Simulation summary

DFT (r2SCAN) gives SO2 in Aea2 (at 2 GPa) a hole effective mass m_h* harmonically averaged over directions of 1.693 mₑ. DFT (r2SCAN) gives LaSO in Cmce (-3.6% biaxial strain in the (010) plane, other dimensions held) (remark: doubtful) a hole effective mass m_h* harmonically averaged over directions of 1.021 mₑ. optB88-vdW gives ZrSi₃C₄ in R3m, #160 a hole effective mass m_h* harmonically averaged over directions of 0.620 mₑ. MS-B86bl gives Sr3Ga2O6 in I4/mmm a hole effective mass m_h* harmonically averaged over directions of 1.105 mₑ. TASK gives In5Al2As5P2 in R3m a hole effective mass m_h* harmonically averaged over directions of 0.211 mₑ. DFT (PBEsol) gives Na₃In₃Se₄S₂ in C2/m, #12 (remark: doubtful) a hole effective mass m_h* harmonically averaged over directions of 0.578 mₑ. HISS gives Sr₆SiGeO₂ in Imm2, #44 a hole effective mass m_h* harmonically averaged over directions of 0.144 mₑ, a maximum zone-centre phonon frequency ω_max of the modelled cell of 361.6 cm-1 and an enthalpy of mixing ΔH_mix from the Imma end members Sr₃SiO and Sr₃GeO of 0.060 meV/atom. r2SCAN+D3(BJ) predicts that C₈H₁₂P₄ in P1̄, #2 (remark: doubtful) has a hole effective mass m_h* harmonically averaged over directions of 1.336 mₑ.